Q: What does DFT-r2SCAN give for tetragonal Ca2RuIr3Ga4 (P-4m2, tetragonal)?
A: The energy above the convex hull is 45 meV per atom, the E_coh per atom is 4.88 eV per atom, the total density of states (TDOS) at E_F is 0.45 per eV per atom, the band-structure Sommerfeld coefficient γ_band is 10.5 mJ/(mol K²), the crystallographic density D_x is 9.47 g/cm^3 and the formation enthalpy with spin-orbit coupling is -0.546 eV per atom.

Task: estimate the PET-OMAD-S (machine-learned potential) result for A15 Nb3Rh.
Answer: lowest zone-centre optic mode frequency (negative when imaginary) 107.7 1/cm, direction-averaged CLTE at 300 K 7.416 ppm/°C, mean Gruneisen parameter ⟨γ⟩ (300 K) 1.703, C_p(300 K) 97.04 J/(mol K) and standard entropy at 298.15 K 145.52 J/(mol K)

Q: What does DFT-r2SCAN give for monoclinic Na3CaPu2S6 (C2/m, monoclinic)?
A: The energy above the convex hull is 0.0 meV per atom, the E_coh per atom is 4.38 eV per atom, the total density of states (TDOS) at E_F is 0.50 per eV per atom, the band-structure Sommerfeld coefficient γ_band is 14.2 mJ/(mol K²), the crystallographic density D_x is 4.68 g/cm^3 and the formation enthalpy with spin-orbit coupling is -1.920 eV per atom.

Q: What does r2SCAN+rVV10 give for a-Ag–Te–Se (25 at.% Ag, 66 at.% Te and 9 at.% Se) (remark: a learned potential made the glass)?
A: The vibrational contribution to the entropy at 300 K is 6.09 k_B per atom and the ZPE is 16.5 meV per atom.

Task: estimate the DFT-r2SCAN result for tetragonal MoPt12In3 (P4/mmm, tetragonal).
Answer: energy above the convex hull 0.0 meV per atom, E_coh per atom 5.47 eV per atom, total density of states (TDOS) at E_F 0.55 per eV per atom, band-structure Sommerfeld coefficient γ_band 20.6 mJ/(mol K²), crystallographic density D_x 18.1 g/cm^3 and formation enthalpy with spin-orbit coupling -0.383 eV per atom

Task: estimate the DFT-r2SCAN result for rhombohedral LaMg2Au4Zn (R-3m, rhombohedral).
Answer: energy above the convex hull 72 meV per atom, E_coh per atom 3.42 eV per atom, total density of states (TDOS) at E_F 0.47 per eV per atom, band-structure Sommerfeld coefficient γ_band 8.96 mJ/(mol K²), crystallographic density D_x 10.73 g/cm^3 and formation enthalpy with spin-orbit coupling -0.621 eV per atom

Q: What does DFT-r2SCAN give for CaMg2Al (Cmcm)?
A: The energy above the convex hull is 41 meV per atom, the E_coh per atom is 2.42 eV per atom, the total density of states (TDOS) at E_F is 0.45 per eV per atom, the band-structure Sommerfeld coefficient γ_band is 4.24 mJ/(mol K²) and the crystallographic density D_x is 1.90 g/cm^3.

Task: estimate the PBEsol+DMFT result for monoclinic Co2Ni3Al2 (C2/m, monoclinic).
Answer: γ_el 45.696 mJ/(mol K²)

Q: What does DFT-r2SCAN give for tetragonal VCuSn4 (P4/mcc, tetragonal)?
A: The energy above the convex hull is 115 meV per atom, the E_coh per atom is 3.53 eV per atom, the total density of states (TDOS) at E_F is 0.52 per eV per atom, the band-structure Sommerfeld coefficient γ_band is 7.32 mJ/(mol K²), the crystallographic density D_x is 7.94 g/cm^3 and the formation enthalpy with spin-orbit coupling is 0.076 eV per atom.

Task: estimate the r2SCAN+DMFT at 600 K with a fixed double counting result for TiCrMnC (P4/nmm) (double counting: fixed, bands: r2scan, kelvin: 600).
Answer: magnetic-ion contribution to the states at the poorer edge of the DMFT gap (0 if there is no gap or a wide band sets it) 0.00 % and electronic heat capacity coefficient by DMFT 14.8 mJ/(mol K²)

Q: What does DFT-r2SCAN give for orthorhombic Zn2Ga5Al (Immm, orthorhombic)?
A: The energy above the convex hull is 117 meV per atom, the E_coh per atom is 2.47 eV per atom, the total density of states (TDOS) at E_F is 0.30 per eV per atom, the band-structure Sommerfeld coefficient γ_band is 5.76 mJ/(mol K²) and the crystallographic density D_x is 6.35 g/cm^3.

Task: estimate the r2SCAN+rVV10, harmonic, at constant volume result for tetragonal InPb2Sb (I-42d, tetragonal).
Answer: C_v (r2SCAN, harmonic, T = 298 K) 97.6 J/(mol K)